Computed values

With r2SCAN+rVV10, we obtain for melt-quenched amorphous Se0.59Ge0.41 (remark: a learned potential made the glass; this method failed its lab check; its conductivities tend to be low) a thermal conductivity at 100 K from Allen-Feldman theory of 0.153 W/m·K, a thermal conductivity at 150 K from Allen-Feldman theory of 0.165 W/m·K, a thermal conductivity at 200 K from Allen-Feldman theory of 0.170 W/m·K, a thermal conductivity at 250 K from Allen-Feldman theory of 0.172 W/m·K, a thermal conductivity at 400 K from Allen-Feldman theory of 0.175 W/m·K and a thermal conductivity at 500 K from Allen-Feldman theory of 0.176 W/m·K.
Calculations on melt-quenched amorphous HfTiOx (Hf:Ti = 79:21) with r2SCAN+rVV10 (remark: a learned potential made the glass; this method failed its lab check; its conductivities tend to be low) yield a thermal conductivity at 100 K from Allen-Feldman theory of 0.399 W/m·K, a thermal conductivity at 150 K from Allen-Feldman theory of 0.563 W/m·K, a thermal conductivity at 200 K from Allen-Feldman theory of 0.690 W/m·K, a thermal conductivity at 250 K from Allen-Feldman theory of 0.784 W/m·K, a thermal conductivity at 400 K from Allen-Feldman theory of 0.938 W/m·K and a thermal conductivity at 500 K from Allen-Feldman theory of 0.986 W/m·K.
Calculations on amorphous Ge10As5Se45Te40 with r2SCAN+rVV10 (remark: a learned potential made the glass; this method failed its lab check; its conductivities tend to be low) yield a thermal conductivity at 600 K from Allen-Feldman theory of 0.128 W/m·K.
With r2SCAN+rVV10, we obtain for melt-quenched amorphous Ti0.6Pb0.4O1.6 (remark: a learned potential made the glass; this method failed its lab check; its conductivities tend to be low) a thermal conductivity at 600 K from Allen-Feldman theory of 0.756 W/m·K.
With r2SCAN+rVV10, we obtain for melt-quenched amorphous Ta0.52Ga0.35Nb0.13O2.15 (remark: a learned potential made the glass; this method failed its lab check; its conductivities tend to be low) a thermal conductivity at 600 K from Allen-Feldman theory of 0.807 W/m·K.
With r2SCAN+rVV10, we obtain for amorphous As26Se43S31 (remark: a learned potential made the glass; this method failed its lab check; its conductivities tend to be low) a thermal conductivity at 600 K from Allen-Feldman theory of 0.140 W/m·K.
Calculations on amorphous As41Te59 with r2SCAN+rVV10 (remark: a learned potential made the glass; this method failed its lab check; its conductivities tend to be low) yield a thermal conductivity at 100 K from Allen-Feldman theory of 0.122 W/m·K, a thermal conductivity at 150 K from Allen-Feldman theory of 0.126 W/m·K, a thermal conductivity at 200 K from Allen-Feldman theory of 0.128 W/m·K, a thermal conductivity at 250 K from Allen-Feldman theory of 0.129 W/m·K, a thermal conductivity at 400 K from Allen-Feldman theory of 0.129 W/m·K and a thermal conductivity at 500 K from Allen-Feldman theory of 0.130 W/m·K.
Calculations on melt-quenched amorphous BCH (atomic ratio B:C:H = 7:74:19, mass density 2.886 g cm⁻³) with r2SCAN+rVV10 (remark: a learned potential made the glass; the glass is under strong stress; this method failed its lab check; its conductivities tend to be low) yield a thermal conductivity at 100 K from Allen-Feldman theory of 0.455 W/m·K, a thermal conductivity at 150 K from Allen-Feldman theory of 0.878 W/m·K, a thermal conductivity at 200 K from Allen-Feldman theory of 1.31 W/m·K, a thermal conductivity at 250 K from Allen-Feldman theory of 1.72 W/m·K, a thermal conductivity at 400 K from Allen-Feldman theory of 2.61 W/m·K and a thermal conductivity at 500 K from Allen-Feldman theory of 2.97 W/m·K.